Simulation summary

## AlSCl in P3m1, +1.5% uniaxial strain along [1-100]
HSE06+BSE results
exciton binding energy (lowest direct state): 0.429 eV
spectral position of the lowest-energy bright exciton: 4.561 eV
refractive index n at 589 nm with electron-hole interaction: 2.080

## RbBrCl2 in R-3m, +2% biaxial strain in the (0001) plane
G0W0+BSE results
exciton binding energy (lowest direct state): 2.761 eV
spectral position of the lowest-energy bright exciton: 4.458 eV

## YSr2SbO6 in C2/m, on the lattice of Sr2ScSbO6
G0W0+BSE results
exciton binding energy (lowest direct state): 0.671 eV
refractive index n at 589 nm with electron-hole interaction: 1.893

## alpha-cristobalite SiO2 in P41212
G0W0+BSE results
exciton binding energy (lowest direct state): 1.383 eV
refractive index n at 589 nm with electron-hole interaction: 1.459
measured: refractive index = 1.48 (low (α) cristobalite, at 589 nm, mean index); SiO2 (α-quartz, P3121): exciton binding energy = 0.6 eV (single crystal, approximate, absorption edge minus first exciton peak)

## CB4Cl6O in R3m, at 1 GPa
HSE06+BSE results
exciton binding energy (lowest direct state): 2.173 eV
refractive index n at 589 nm with electron-hole interaction: 1.897

## K2HOCl in P21/m, +2% uniaxial strain along [001]
HSE06+BSE results
exciton binding energy (lowest direct state): 1.321 eV
spectral position of the lowest-energy bright exciton: 4.144 eV
refractive index n at 589 nm with electron-hole interaction: 1.681

## BPO4 in F-43m
HSE06+BSE results
exciton binding energy (lowest direct state): 1.251 eV
refractive index n at 589 nm with electron-hole interaction: 1.523
measured: BPO4 (quartz type, P3121): refractive index = 1.642 (at 589 nm)

## scheelite-type MoCaO4 in I41/a, +1.5% uniaxial strain along [110]
HSE06+BSE results
exciton binding energy (lowest direct state): 1.419 eV
spectral position of the lowest-energy bright exciton: 3.956 eV
refractive index n at 589 nm with electron-hole interaction: 2.075
measured: unstrained MoCaO4 (powellite, I41/a): refractive index = 1.97 (at 589 nm, single listed index)

## antiperovskite Li3SeH, +1% biaxial strain in the (111) plane, other dimensions held
HSE06+BSE results
exciton binding energy (lowest direct state): 0.347 eV
spectral position of the lowest-energy bright exciton: 4.587 eV
refractive index n at 589 nm with electron-hole interaction: 2.617

## LiZnPS4 in I-4
HSE06+BSE results
exciton binding energy (lowest direct state): 0.883 eV
refractive index n at 589 nm with electron-hole interaction: 2.352

## ordered Ba0.25Sr0.75O2 in Fmmm, -1% uniaxial strain along [001]
G0W0+BSE results
exciton binding energy (lowest direct state): 1.917 eV
refractive index n at 589 nm with electron-hole interaction: 1.720

## 1T-HfS2, +1% uniaxial strain along [0001]
HSE06+BSE results
exciton binding energy (lowest direct state): 0.272 eV
spectral position of the lowest-energy bright exciton: 2.486 eV

## AlCsF4 in P4/mmm
HSE06+BSE results
exciton binding energy (lowest direct state): 1.369 eV
refractive index n at 589 nm with electron-hole interaction: 1.533

## YNaK2Cl6 in R-3, +3% biaxial strain in the (0001) plane
HSE06+BSE results
exciton binding energy (lowest direct state): 1.869 eV
spectral position of the lowest-energy bright exciton: 4.860 eV
onset of the high-absorption region (α ≥ 10/μm): 4.869 eV
reflectance (589 nm): 7.453 %
n(589 nm): 1.751

## Zn3V2O8 in C2/m
HSE06+BSE results
exciton binding energy (lowest direct state): 1.182 eV
spectral position of the lowest-energy bright exciton: 3.401 eV
refractive index n at 589 nm with electron-hole interaction: 2.118

## NiFr2H3F in Fmm2
HSE06+BSE results
exciton binding energy (lowest direct state): 2.990 eV
spectral position of the lowest-energy bright exciton: 2.150 eV

## SiH3Cl in Pmn21
HSE06+BSE results
exciton binding energy (lowest direct state): 1.761 eV
spectral position of the lowest-energy bright exciton: 4.923 eV
refractive index n at 589 nm with electron-hole interaction: 1.736

## CrAgLiO4 in I-4, +3.6% uniaxial strain along [001]
G0W0+BSE results
exciton binding energy (lowest direct state): 1.505 eV
spectral position of the lowest-energy bright exciton: 3.314 eV
onset of the high-absorption region (α ≥ 10/μm): 3.438 eV
reflectance (589 nm): 10.03 %
n(589 nm): 1.927